Simulation summary

Formula, Symmetry, Theory, Mean atoms-in-molecules (AIM) basin volume for Y [Å3], Mean atoms-in-molecules (AIM) basin volume for Ru [Å3], Mean atoms-in-molecules (AIM) basin volume for Al [Å3]
Y2Ru3Al, P63/mmc, r2SCAN meta-GGA, 14.8, 22.8, 10.3